Calculated properties

1. TbTeF in P213, cubic: HSE06 hybrid DFT (remark: 4f levels left out) theoretical direct band gap 3.42 eV
2. tungsten ditelluride in P-6m2, hexagonal: r2SCAN with spin–orbit coupling (remark: The undoped crystal's own electrons and holes change the coefficient by 10 μV/K or more up to 10¹⁹ per cm³ at 900 K, and the second set's often at heavier doping and lower temperature too. Those values hang on the gap, and on giving electrons and holes the same relaxation time. r2SCAN usually makes a gap too narrow) intrinsic σ/τ at 600 K 0.0052 ×10¹⁸ per Ω m s, intrinsic σ/τ at 900 K 0.11 ×10¹⁸ per Ω m s
3. SrCd2O3 in Immm, orthorhombic: GGA-PBEsol compression modulus 105 GPa
4. Pt2Cu3Au in P4/mmm, tetragonal: r2SCAN meta-GGA elastic constant C11 287 GPa, elastic constant C12 137 GPa, elastic constant C13 175 GPa, elastic constant C33 205 GPa, elastic constant C44 88.2 GPa, elastic constant C66 56.5 GPa